Simulation summary

Compound  Symmetry  Theory  Result
scheelite-type lanthanum arsenate  -  r2SCANh  conventional cell volume 317.9 Å³; number of atoms in the cell 24
La4N3  I4/mmm  DFT-PBEsol  conventional cell volume (Z = 2) 284.7 Å³
Zr3C2N  P-3m1  r2SCAN+SOC  conventional cell volume 76.55 Å³; number of formula units Z 1
TaSnSe4  P2/m  PBE+D3(BJ)  conventional cell volume 144.8 Å³; number of atoms in the cell 6
AlCrHfC  P63mc  PET-OMat-S (machine-learned potential)  conventional cell volume (Z = 2) 111.1 Å³
MgSc2O4  R3m  SCAN+rVV10  conventional cell volume (hexagonal axes) 253.5 Å³; number of atoms in the cell 21; volume per atom 12.07 Å³
Cu2GaAlO4  P-3m1  DFT-r2SCAN  conventional cell volume (8 atoms) 83.13 Å³; volume per atom 10.39 Å³
Ba2SrZr3O9  P-3m1  DFT-PBE  conventional cell volume 224.8 Å³; number of atoms in the cell 15
HgCu2SiSTe3  Cm  DFT (LDA)  conventional cell volume 394.0 Å³; number of formula units Z 2; volume per atom 24.63 Å³
InCo4  I4/m  DFT-r2SCAN  conventional cell volume 127.2 Å³; number of atoms in the cell 10; volume per atom 12.72 Å³
AgBa4  Pm-3m  SevenNet-0 (machine-learned potential)  conventional cell volume (5 atoms) 278.6 Å³; volume per atom 55.72 Å³
yttrium orthoaluminate  R32  MACE-MPA-0 (machine-learned potential)  conventional cell volume (hexagonal axes, Z = 6) 351.6 Å³